{"formula": "Zr6Si2Al", "sg": "P-62m", "case": "at the lattice parameters of Zr6Ga2Al", "xc": "HSE06", "electronic DOS in a window of about ±0.2 eV centered on the Fermi energy [states/eV per atom]": 0.623}
{"formula": "ScAu2AgGa2", "sg": "P-3m1", "xc": "HSE06", "electronic DOS in a window of about ±0.2 eV centered on the Fermi energy [states/eV per atom]": 0.394}
{"formula": "AuAl8", "sg": "I4/mmm", "case": "+1.5% equibiaxial strain in (100)", "xc": "LAK", "electronic DOS in a window of about ±0.2 eV centered on the Fermi energy [states/eV per atom]": 0.306}
{"formula": "Pt3Se4Te2", "sg": "P3m1", "case": "uniaxial [11-20] strain of +1.6%, laterally clamped", "xc": "rVV10", "electronic DOS in a window of about ±0.2 eV centered on the Fermi energy [states/eV per atom]": 0.358, "energy relative to the unstrained structure [meV per atom]": 2.710, "σ_uniaxial (tensile > 0) [GPa]": 2.309}
{"formula": "Nb4N5", "sg": "I4/m", "xc": "LDA", "electronic DOS in a window of about ±0.2 eV centered on the Fermi energy [states/eV per atom]": 0.219}
{"formula": "Ti2S", "sg": "P63/mmc", "xc": "r2SCAN", "electronic DOS in a window of about ±0.2 eV centered on the Fermi energy [states/eV per atom]": 0.656}
{"formula": "VCo3Se4", "sg": "P-43m", "xc": "PBEsol", "electronic DOS in a window of about ±0.2 eV centered on the Fermi energy [states/eV per atom]": 0.631, "isotropic shear modulus μ (Hill approximation) [GPa]": 20.01, "Young's modulus (Voigt–Reuss–Hill average) [GPa]": 54.14, "stiffness matrix element C11 [GPa]": 101.8, "stiffness matrix element C12 [GPa]": 41.21, "stiffness matrix element C44 [GPa]": 15.06}
{"formula": "Mn2CoGa", "sg": "F-43m", "xc": "mBEEF", "electronic DOS in a window of about ±0.2 eV centered on the Fermi energy [states/eV per atom]": 0.325, "average v_F [10⁵ m/s]": 5.392, "spin polarization near the Fermi level [%]": 40.15, "highest spin moment of any atom [μB]": 3.641}
{"formula": "ScIr2CuB2", "sg": "Cmmm", "xc": "MS0", "electronic DOS in a window of about ±0.2 eV centered on the Fermi energy [states/eV per atom]": 0.448}
{"formula": "RuPt", "sg": "Pmmn", "xc": "SOGGA", "electronic DOS in a window of about ±0.2 eV centered on the Fermi energy [states/eV per atom]": 0.961, "average v_F [10⁵ m/s]": 4.510}
{"formula": "VIr3", "sg": "Pm-3m", "case": "at 9 GPa", "xc": "HSE12+SOC", "electronic DOS in a window of about ±0.2 eV centered on the Fermi energy [states/eV per atom]": 0.299, "average v_F [10⁵ m/s]": 6.826}
{"formula": "ScNiAl", "sg": "P63/mmc", "xc": "WC", "electronic DOS in a window of about ±0.2 eV centered on the Fermi energy [states/eV per atom]": 0.566}
{"formula": "Rh2Co", "sg": "P-3m1", "xc": "r2SCAN", "electronic DOS in a window of about ±0.2 eV centered on the Fermi energy [states/eV per atom]": 1.151, "spin polarization near the Fermi level [%]": -22.33, "highest spin moment of any atom [μB]": 2.094}
{"formula": "(110) Ru2CoNi2Al5 surface", "sg": "P4/mmm", "case": "film 4.2 angstroms in thickness", "xc": "PBEsol", "remark": "doubtful", "electronic DOS in a window of about ±0.2 eV centered on the Fermi energy [states/eV per atom]": 1.036}
{"formula": "IrPtCu2Al4", "sg": "P3m1", "xc": "PBEsol", "electronic DOS in a window of about ±0.2 eV centered on the Fermi energy [states/eV per atom]": 0.290, "isotropic shear modulus μ (Hill approximation) [GPa]": 48.15, "Young's modulus (Voigt–Reuss–Hill average) [GPa]": 131.4, "stiffness matrix element C11 [GPa]": 240.5, "stiffness matrix element C12 [GPa]": 131.9, "stiffness matrix element C13 [GPa]": 108.2}
{"formula": "Si3C", "sg": "Imm2", "case": "-1.5% equibiaxial strain in (001)", "xc": "HSE06", "electronic DOS in a window of about ±0.2 eV centered on the Fermi energy [states/eV per atom]": 0.067, "energy relative to the unstrained structure [meV per atom]": 5.775, "average in-plane stress (σ_xx + σ_yy)/2 (tensile > 0) [GPa]": -4.217}
{"formula": "Hf2TiTe6", "sg": "C2/m", "xc": "HSE06+D3(BJ)", "electronic DOS in a window of about ±0.2 eV centered on the Fermi energy [states/eV per atom]": 0.172}
{"formula": "TiHf2TaSi4", "sg": "Pmmm", "case": "+1.5% uniaxial strain along [100]", "xc": "optB88-vdW", "electronic DOS in a window of about ±0.2 eV centered on the Fermi energy [states/eV per atom]": 0.517}
{"formula": "ZrNbCN", "sg": "P21/m", "xc": "WC", "electronic DOS in a window of about ±0.2 eV centered on the Fermi energy [states/eV per atom]": 0.333}
{"formula": "Ta3W4Ti", "sg": "Pmm2", "xc": "HSEsol", "electronic DOS in a window of about ±0.2 eV centered on the Fermi energy [states/eV per atom]": 0.707}
{"formula": "RuO2", "sg": "P42/mnm", "case": "+0.5% biaxial strain in the (110) plane", "xc": "WC", "electronic DOS in a window of about ±0.2 eV centered on the Fermi energy [states/eV per atom]": 0.590}
{"formula": "Si2CGe", "sg": "P3m1", "case": "+1.6% equibiaxial strain in (0001)", "xc": "HSEsol+SOC", "electronic DOS in a window of about ±0.2 eV centered on the Fermi energy [states/eV per atom]": 0.124}
{"formula": "Sc4AsSb2Bi", "sg": "P2/m", "xc": "r2SCAN", "electronic DOS in a window of about ±0.2 eV centered on the Fermi energy [states/eV per atom]": 0.145}
{"formula": "LaPdSi", "sg": "P-6m2", "case": "+2.4% uniaxial strain along [1-100]", "xc": "r²SCAN-L", "electronic DOS in a window of about ±0.2 eV centered on the Fermi energy [states/eV per atom]": 0.807, "average v_F [10⁵ m/s]": 3.531, "energy relative to the unstrained structure [meV per atom]": 2.894, "σ_uniaxial (tensile > 0) [GPa]": 1.838}
{"formula": "ZrPt2S2Te4", "sg": "P3m1", "case": "+1.5% equibiaxial strain in (0001)", "xc": "r²SCAN+rVV10+SOC", "electronic DOS in a window of about ±0.2 eV centered on the Fermi energy [states/eV per atom]": 0.430, "energy relative to the unstrained structure [meV per atom]": 4.389, "average in-plane stress (σ_xx + σ_yy)/2 (tensile > 0) [GPa]": 1.899}
{"formula": "PtPdGeSi", "sg": "Pm", "xc": "r2SCAN", "electronic DOS in a window of about ±0.2 eV centered on the Fermi energy [states/eV per atom]": 0.246}
{"formula": "Ti2SnS3Se3", "sg": "P3m1", "case": "-1% axial strain in the [1-100] direction", "xc": "r²SCAN+rVV10", "electronic DOS in a window of about ±0.2 eV centered on the Fermi energy [states/eV per atom]": 0.135, "energy relative to the unstrained structure [meV per atom]": 0.883, "σ_uniaxial (tensile > 0) [GPa]": -1.261}
{"formula": "RhZn2Ga", "sg": "P4/mmm", "xc": "SCAN", "electronic DOS in a window of about ±0.2 eV centered on the Fermi energy [states/eV per atom]": 0.370, "average v_F [10⁵ m/s]": 8.217}
{"formula": "WMoSn", "sg": "I4/mmm", "xc": "vdW-DF3-opt2", "electronic DOS in a window of about ±0.2 eV centered on the Fermi energy [states/eV per atom]": 0.351}
{"formula": "LiMgIr4Sn4", "sg": "Pmm2", "case": "+1.5% biaxial strain in the (001) plane, other dimensions held", "xc": "mTASK", "electronic DOS in a window of about ±0.2 eV centered on the Fermi energy [states/eV per atom]": 0.371}
{"formula": "CaAg2La", "sg": "Fm-3m", "case": "at the lattice parameters of CaMg2La", "xc": "r2SCAN", "electronic DOS in a window of about ±0.2 eV centered on the Fermi energy [states/eV per atom]": 0.925, "average v_F [10⁵ m/s]": 3.993, "intraband plasma frequency ω_p (isotropic average) [eV]": 4.055, "orientation-averaged ρλ product [10⁻¹⁶ Ω m²]": 14.14}
{"formula": "W2Pt3Pd", "sg": "Pmm2", "case": "(110) surface, 4.5 Å film", "xc": "mBEEF", "electronic DOS in a window of about ±0.2 eV centered on the Fermi energy [states/eV per atom]": 0.811}